Computed values

## BaTi2O5 (C2/m)
r²SCAN shifted to the HSE06 gap results
direct absorption onset at α = 1 μm⁻¹: 3.97 eV
calculated absorption edge offset above Eg: 0.59 eV
direct absorption onset at α = 10 μm⁻¹: 4.48 eV
α at 589 nm (direct transitions only): 0.00 per μm
limiting efficiency of a 0.5-micrometre-thick solar cell based on the direct absorption spectrum: 0.0 %

## rutile-type F2V
r²SCAN+U shifted to the HSE06 gap results
direct absorption onset at α = 1 μm⁻¹: 4.69 eV
calculated absorption edge offset above Eg: 1.08 eV
direct absorption onset at α = 10 μm⁻¹: 5.03 eV
α at 589 nm (direct transitions only): 0.00 per μm
limiting efficiency of a 0.5-micrometre-thick solar cell based on the direct absorption spectrum: 0.0 %

## Hf2N2Se (Immm)
r²SCAN shifted to the HSE06 gap results
direct absorption onset at α = 1 μm⁻¹: 2.98 eV
calculated absorption edge offset above Eg: 0.04 eV
direct absorption onset at α = 10 μm⁻¹: 4.00 eV
α at 589 nm (direct transitions only): 0.00 per μm
limiting efficiency of a 0.5-micrometre-thick solar cell based on the direct absorption spectrum: 4.7 %

## Dy3HfRb3S8 (R-3m)
r²SCAN+rVV10 shifted to the HSE06 gap results
remark: 4f levels left out
direct absorption onset at α = 1 μm⁻¹: 3.38 eV
calculated absorption edge offset above Eg: 0.54 eV
direct absorption onset at α = 10 μm⁻¹: 3.76 eV
α at 589 nm (direct transitions only): 0.00 per μm
limiting efficiency of a 0.5-micrometre-thick solar cell based on the direct absorption spectrum: 2.1 %